Calculated properties

α-pentatantalum trisilicide by rSCAN → unit cell volume (32 atoms) 506.2 Å³
Ca4ZnSe5 [R-3m, no. 166] by DFT (PBEsol) → volume of the conventional unit cell (hexagonal axes, Z = 3) 715.6 Å³
rock-salt indium monophosphide by DFT-LDA → conventional cell volume 158.4 Å³, number of formula units Z 4
LuSbTe [I4/mmm, no. 139] by MACE-MPA-0 (machine-learned potential) → unit cell volume 331.5 Å³, number of atoms in the cell 12, volume per atom 27.63 Å³
Pt8GeSi7 [Pm, no. 6] by DFT (PBE) → cell volume 249.3 Å³, number of formula units Z 1
CaMgPtGaO6 [R3, no. 146] by MACE-MPA-0 (machine-learned potential) → unit cell volume (hexagonal axes, Z = 3) 341.8 Å³
YScInN3 [Cm, no. 8] by DFT (PBEsol) → cell volume V (24 atoms) 305.0 Å³
Sc2SiGeSe6 [R3, no. 146] by DFT-LDA → unit cell volume (hexagonal axes) 689.8 Å³, number of formula units Z 3
Cu2SnSb [Amm2, no. 38] by DFT (PBEsol) → cell volume (8 atoms) 145.1 Å³
SiSeH2 [Cm, no. 8] by rVV10 → unit cell volume (8 atoms) 159.3 Å³
CrMoNi8 [P4/m, no. 83] by AM05 → conventional cell volume 107.8 Å³, number of formula units Z 1
Co2Fe6VO8(PO4)3 [Pm, no. 6] by r2SCAN+U → unit cell volume (32 atoms) 362.6 Å³
SnC2Si9 [Cm, no. 8] by PET-OMAD-S (machine-learned potential) → unit cell volume 399.9 Å³, number of atoms in the cell 24, volume per atom 16.66 Å³
Ca2PtBi3 [R32, no. 155] by BEEF-vdW (remark: doubtful: this method may have relaxed the cell to another structure than the given one) → unit cell volume (hexagonal axes, Z = 6) 1170 Å³
ZB gallium monoarsenide by PBE+D3(BJ) → unit-cell volume 185.4 Å³, number of formula units Z 4
isoferroplatinum (FePt3) by DFT-LDA (remark: not the ground state) → unit cell volume 56.05 Å³, number of formula units Z 1
UB2C [R-3m, no. 166] by r2SCAN meta-GGA (remark: doubtful) → unit-cell volume (hexagonal axes, 36 atoms) 405.7 Å³
La2BiH3 [C2/m, no. 12] by r2SCAN meta-GGA → unit cell volume 464.6 Å³, number of atoms in the cell 24
NdBrF2 [P2_1/m, no. 11] by r2SCAN+rVV10 → unit cell volume (8 atoms) 148.0 Å³
Ag2MoO4 [Fd-3m] by LAK → conventional cell volume (Z = 8) 840.6 Å³
TaAu2 [Immm] by PET-OMat-S (machine-learned potential) → volume of the unit cell 104.8 Å³, number of atoms in the cell 6, volume per atom 17.46 Å³
cesium hexafluorobromate(V) (CsBrF6) [R-3m, no. 166] by AM05 → volume of the conventional unit cell (hexagonal axes) 456.6 Å³, number of formula units Z 3
Ag2PbGeS2Se2 [C2, no. 5] by r2SCAN meta-GGA → unit cell volume 393.7 Å³, number of formula units Z 2
V2CAs MAX phase by vdW-DF2 → unit cell volume 102.6 Å³, number of atoms in the cell 8
ThScRu4 [F-43m, no. 216] by r2SCAN meta-GGA → conventional cell volume 420.7 Å³, number of formula units Z 4
TaWS2Se2 [P3m1] by r2SCAN+rVV10 → volume of the unit cell 120.7 Å³, number of formula units Z 1, volume per atom 20.12 Å³
Nb2B2C [R-3m] by r2SCAN+rVV10 → conventional cell volume (hexagonal axes) 149.8 Å³, number of formula units Z 3, volume per atom 9.990 Å³
scheelite-type ErCrO4 by r2SCAN+U → cell volume (Z = 4) 273.6 Å³, volume per atom 11.40 Å³
HfZr2Au2NiAl3 [Amm2, no. 38] by SevenNet-l3i5 (machine-learned potential) → cell volume V 323.5 Å³, number of atoms in the cell 18, volume per atom 17.97 Å³
GeSn2N4 [P2_1/m, no. 11] by DFT (PBEsol) → volume of the conventional unit cell 212.3 Å³, number of atoms in the cell 14, volume per atom 15.16 Å³
Ga2SbCl [R-3m, no. 166] by PET-OMat-S (machine-learned potential) → cell volume (hexagonal axes, Z = 3) 307.8 Å³, volume per atom 25.65 Å³
Cs2RbTh6Ga14 [P6/mmm, no. 191] by r2SCAN+rVV10 → unit-cell volume 634.3 Å³, number of atoms in the cell 23